Computed values

Task: estimate the r²SCAN result for K2Mn3S4 (P2/c).
Answer: B/G ratio 1.98, longitudinal wave speed cL 4.10 km/s, shear sound velocity 2.25 km/s, mean sound speed 2.51 km/s, characteristic Debye temperature Θ 261 K and minimum lattice thermal conductivity κ_min 0.58 W/m-K

Task: estimate the r2SCAN+rVV10 result for C8H24Br3N4O4Pd (C2) (remark: metallic, and in good metals electrons carry most of the heat).
Answer: B/G ratio 2.16, longitudinal wave speed cL 3.78 km/s, shear sound velocity 2.02 km/s, mean sound speed 2.26 km/s, characteristic Debye temperature Θ 319 K and minimum lattice thermal conductivity κ_min 0.98 W/m-K

Task: estimate the r²SCAN result for ZrNiAl (P-62m) (remark: metallic, and in good metals electrons carry most of the heat).
Answer: B/G ratio 1.91, longitudinal wave speed cL 6.38 km/s, shear sound velocity 3.55 km/s, mean sound speed 3.95 km/s, characteristic Debye temperature Θ 468 K and minimum lattice thermal conductivity κ_min 1.2 W/m-K

Q: What does r2SCAN+rVV10 give for P3N3Br3F3 (Cmc21)?
A: The B/G ratio is 1.76, the longitudinal wave speed cL is 2.54 km/s, the shear sound velocity is 1.45 km/s, the mean sound speed is 1.61 km/s, the characteristic Debye temperature Θ is 177 K and the minimum lattice thermal conductivity κ_min is 0.41 W/m-K.

Task: estimate the r²SCAN result for Y2Pt4CuSi3 (P-4m2) (remark: metallic, and in good metals electrons carry most of the heat).
Answer: B/G ratio 7.27, longitudinal wave speed cL 4.24 km/s, shear sound velocity 1.45 km/s, mean sound speed 1.64 km/s, characteristic Debye temperature Θ 190 K and minimum lattice thermal conductivity κ_min 0.60 W/m-K

Q: What does r²SCAN give for Y8C3O2 (C2/m) (remark: metallic, and in good metals electrons carry most of the heat)?
A: The B/G ratio is 1.57, the longitudinal wave speed cL is 5.59 km/s, the shear sound velocity is 3.28 km/s, the mean sound speed is 3.63 km/s, the characteristic Debye temperature Θ is 400 K and the minimum lattice thermal conductivity κ_min is 0.92 W/m-K.

Task: estimate the r²SCAN result for Ba2PdCuAl4 (Amm2) (remark: metallic, and in good metals electrons carry most of the heat).
Answer: B/G ratio 1.69, longitudinal wave speed cL 4.43 km/s, shear sound velocity 2.55 km/s, mean sound speed 2.83 km/s, characteristic Debye temperature Θ 291 K and minimum lattice thermal conductivity κ_min 0.63 W/m-K

Q: What does r²SCAN give for La3Zn2Si4 (C2/m) (remark: metallic, and in good metals electrons carry most of the heat)?
A: The B/G ratio is 1.31, the longitudinal wave speed cL is 5.61 km/s, the shear sound velocity is 3.45 km/s, the mean sound speed is 3.81 km/s, the characteristic Debye temperature Θ is 405 K and the minimum lattice thermal conductivity κ_min is 0.89 W/m-K.